Calculated properties

formula	space group	theory	result
tetragonal SrThSb	P4/nmm, #129	r2SCAN+rVV10	unit cell volume 205.2 Å³; number of atoms in the cell 6
cubic GeCO4	F-43m, #216	LDA	unit cell volume (24 atoms) 350.8 Å³
HfWCo2	P4/mmm	WC	unit cell volume (4 atoms) 55.36 Å³; volume per atom 13.84 Å³
trigonal Sc2Ge2Te5	P-3m1, #164	r2SCAN+rVV10	unit cell volume (Z = 8) 2093 Å³
TiInC	P4/mmm	r²SCAN	unit cell volume 45.09 Å³; number of atoms in the cell 3
Hf2ZrSnO8	P1	vdW-DF-C09	unit cell volume (12 atoms) 141.2 Å³
monoclinic Cs2Mg3Br8	C2/m, #12	r2SCAN+rVV10	unit cell volume 896.7 Å³; number of atoms in the cell 26; volume per atom 34.49 Å³
tetragonal La4Ni8AgAuSb6	I-42m, #121	r²SCAN	unit cell volume 789.1 Å³; number of atoms in the cell 40